{"compound": "Ba2InTe4", "space_group": "P2_1/m", "system": "+3% biaxial strain parallel to (001), zero out-of-plane strain", "method": "r²SCAN", "average nearest-neighbor distance ⟨dNN⟩ [Å]": 3.024, "shortest Ba–neighbor distance in the first coordination shell [Å]": 3.565, "distance from Ba to its farthest first-shell neighbor [Å]": 4.345}
{"compound": "PtPdTeSe3", "space_group": "Pc", "system": "(010) slab, 12.0 Å thick film", "method": "GGA-PBEsol", "average nearest-neighbor distance ⟨dNN⟩ [Å]": 2.454, "slab thickness between the outermost nuclei [Å]": 10.91, "minimum interatomic distance [Å]": 2.385}
{"compound": "Ti3C2N", "space_group": "I4/mmm", "system": "lattice fixed to that of Zr3C2N", "method": "r²SCAN", "average nearest-neighbor distance ⟨dNN⟩ [Å]": 2.324, "mean bond length between the Ti site and its 6 nearest neighbours [Å]": 2.335}
{"compound": "HfNbCSn", "space_group": "P-6m2", "system": "lattice fixed to that of VNbCSn", "method": "r²SCAN", "average nearest-neighbor distance ⟨dNN⟩ [Å]": 2.344, "mean bond length between the Hf site and its 3 nearest neighbours [Å]": 2.188}
{"compound": "BaNi2Al2", "space_group": "C2/m", "system": "lattice fixed to that of BaNi2Ga2", "method": "r²SCAN", "average nearest-neighbor distance ⟨dNN⟩ [Å]": 2.529, "mean bond length between the Al site and its 4 nearest neighbours [Å]": 2.358}
{"compound": "LaAlSi2", "space_group": "P-3m1", "system": "(11-20) surface, 6.2 Å film", "method": "r²SCAN", "average nearest-neighbor distance ⟨dNN⟩ [Å]": 2.603, "slab thickness between the outermost nuclei [Å]": 4.495, "minimum interatomic distance [Å]": 2.375}
{"compound": "ordered SnS1.25Te0.75", "space_group": "P3m1", "system": "uniaxial strain ∥ [1-100]: +2%, transverse dimensions constant", "method": "r2SCAN+D3(BJ)", "average nearest-neighbor distance ⟨dNN⟩ [Å]": 2.709, "shortest Sn–neighbor distance in the first coordination shell [Å]": 2.612, "distance from Sn to its farthest first-shell neighbor [Å]": 2.906}
{"compound": "Al2PtPd", "space_group": "P4/mmm", "system": "lattice fixed to that of Mg2PtPd", "method": "GGA-PBEsol", "average nearest-neighbor distance ⟨dNN⟩ [Å]": 2.724, "mean bond length between the Al site and its 12 nearest neighbours [Å]": 2.814}
{"compound": "Hf3TiCN3", "space_group": "Pmm2", "system": "on the lattice of Hf3ZrCN3", "method": "GGA-PBEsol", "average nearest-neighbor distance ⟨dNN⟩ [Å]": 2.240, "mean bond length between the Ti site and its 6 nearest neighbours [Å]": 2.260}
{"compound": "Sc4SnO8", "space_group": "C2/m", "system": "lattice fixed to that of Sc4GeO8", "method": "r²SCAN", "average nearest-neighbor distance ⟨dNN⟩ [Å]": 2.003, "mean bond length between the Sn site and its 6 nearest neighbours [Å]": 2.044}
{"compound": "Co2PtNi4", "space_group": "Imm2", "system": "(010) surface, 8.7 Å film", "method": "GGA-PBEsol", "average nearest-neighbor distance ⟨dNN⟩ [Å]": 2.419, "slab thickness between the outermost nuclei [Å]": 7.142, "minimum interatomic distance [Å]": 2.350}
{"compound": "La3NOS2", "space_group": "C2/m", "system": "sheared by +0.75% between the [100] and [010] axes", "method": "r²SCAN", "average nearest-neighbor distance ⟨dNN⟩ [Å]": 2.507, "shortest La–neighbor distance in the first coordination shell [Å]": 2.262, "distance from La to its farthest first-shell neighbor [Å]": 2.485}